First-principles data

1. tetragonal ZrPr2O2 (I4/mmm): DFT (r2SCAN) (remark: doubtful: it relaxed to a cell whose proportions differ from the given one's by over 8%; another spin order may be lower) net magnetic moment 7.90 μB per formula unit
2. rhombohedral Zr3O2 (R-3c): r²SCAN+rVV10 magnetic moment 0.00 μB per formula unit
3. Cs2VI3F (Immm): HSEsol (remark: another spin order may be lower) magnetic moment per formula unit 3.00 μB
4. cubic AuCuV6 (Pm-3): DFT (PBEsol) (remark: doubtful; another spin order may be lower) magnetic moment 1.25 μB per formula unit
5. tetragonal PdPtRhCr (P4mm): vdW-DF-cx net moment 0.00 μB per formula unit
6. rhombohedral Cr2Se3 (R-3c): DFT (r2SCAN) total spin moment 6.0 μB per formula unit
7. Ta3Re3N (Fd-3m): DFT (r2SCAN) magnetic moment 0.00 μB/formula unit
8. trigonal AsTeCl (P3m1): r²SCAN+D4 total spin moment 0.00 μB/formula unit
9. tetragonal V3LiO4 (I4/mmm): DFT (r2SCAN) total magnetic moment 0.00 μB/formula unit
10. triclinic Cu2Ge2Te3 (P1): r²SCAN+rVV10 net moment 0.00 μB per formula unit
11. rhombohedral TiZr3N4 (R-3m): DFT (r2SCAN) magnetic moment per formula unit 0.00 μB
12. trigonal Mn3Co4Fe3 (P3m1): DFT (r2SCAN) (remark: another spin order may be lower) net moment 26.77 μB per formula unit
13. monoclinic ZrHf2C2 (C2/m): DFT (r2SCAN) total magnetic moment 0.00 μB per formula unit
14. hexagonal NbCuTe2 (P63mc): DFT (r2SCAN) total spin moment per formula unit 0.00 μB
15. trigonal Fe3SrBa2O9 (P-3m1): DFT (PBEsol) (remark: another spin order may be lower) net moment per formula unit 10.44 μB
16. monoclinic TaMn3Li2O8 (C2/m): vdW-DF (remark: another spin order may be lower) magnetic moment per formula unit 3.97 μB